Calculated properties

Crystal & Space group & Functional & Result \\
\hline
monoclinic strontium palladium indium germanide Sr₂Pd₆InGe & C2/m, No. 12 & r2SCAN & NN Pd–Ge separation 2.45 angstrom; NN Pd–In separation 2.67 angstrom; NN Sr–Pd separation 3.18 angstrom \\
triclinic C₈H₁₆N₄S₂ & P-1, No. 2 & r²SCAN+rVV10 & NN H–N separation 1.02 angstrom; NN C–H separation 1.09 angstrom; NN C–N separation 1.31 angstrom; NN C–S separation 1.67 angstrom \\